DFT results

Within DFT (r2SCAN), zirconium rhodium silicide (ZrRh₂Si₂) (P2₁/m) is found to have a shortest Rh–Si distance of 2.25 angstrom and a shortest Zr–Si distance of 2.90 angstrom.
Within r2SCAN+rVV10, TbTe3 (Cmcm) is found to have a shortest Te–Te bond length of 3.05 angstrom and a shortest Tb–Te distance of 3.19 angstrom.
Within DFT (r2SCAN), Co₂ZnSn₄ intermetallic (R3̄m) is found to have a shortest Co–Zn distance of 2.50 angstrom and a shortest Co–Sn distance of 2.62 angstrom.
Ti6NiCu (I4/mmm) was studied in DFT (r2SCAN), where its shortest Ti–Cu distance equals 2.64 angstrom, its shortest Ti–Ni distance equals 2.64 angstrom and its shortest Ti–Ti bond length equals 2.85 angstrom.
Tl3ThF7 (Cmcm) was studied in DFT (r2SCAN), where its shortest Th–F distance equals 2.27 angstrom, its shortest Tl–F distance equals 2.42 angstrom and its shortest F–F bond length equals 2.45 angstrom.
Sr₂AgAu intermetallic (Amm2) was studied in DFT (r2SCAN), where its shortest Ag–Au distance equals 2.91 angstrom, its shortest Sr–Ag distance equals 3.29 angstrom and its shortest Sr–Au distance equals 3.32 angstrom.
lanthanum actinium nitride (LaAc₃N₄) (Cmmm) was studied in DFT (r2SCAN), where its shortest La–N distance equals 2.70 angstrom and its shortest Ac–N distance equals 2.74 angstrom.
Ba₄Pd₂Bi₅ intermetallic (P2/m) was studied in r2SCAN+rVV10, where its shortest Pd–Pd bond length equals 2.72 angstrom, its shortest Pd–Bi distance equals 2.73 angstrom, its shortest Bi–Bi bond length equals 3.15 angstrom and its shortest Ba–Pd distance equals 3.53 angstrom.